First-principles data

| formula | space group | method | highest polar longitudinal frequency [cm-1] |
|---|---|---|---|
| Ca3Ir(CN)3 | P63/m | DFT (r2SCAN) | 1808 |
| titanite-type TaAlCaO5 | - | DFT (r2SCAN) | 898 |
| cadmium tetraphosphide (CdP4) | P21/c | DFT (r2SCAN) | 462 |
| alpha-hafnium tungstate | - | DFT (r2SCAN) | 1038 |
| InCuGeSe4 | I-4 | r2SCAN and r2SCAN+rVV10 | 282 |
| FeSbO2F2 | C2/c | r2SCAN+U and PBEsol+U | 689 |
| CaSb4Te7 | P-3m1 | r2SCAN and r2SCAN+rVV10 | 228 |
| CoSb2O4 | P42/m | r2SCAN+U and PBEsol+U | 709 |
| MnMgF5 | P-1 | r2SCAN+U and HSE06 | 760 |
| Al2Cu2Se3S | C2 | DFT (r2SCAN) | 448 |
| TbTlS2 | R-3m | r2SCAN and r2SCAN+rVV10 | 289 |
| CuBaSi2P3 | P21/m | DFT (r2SCAN) | 503 |
| O3-potassium chromium disulfide | - | r2SCAN and HSE06 | 356 |
| SnGeMoO6 | P42nm | r2SCAN and HSE06 | 775 |
| ZrPbTl2S4 | C2/c | r2SCAN and r2SCAN+rVV10 | 317 |
| Sr3AlSbO7 | I4mm | DFT (r2SCAN) | 871 |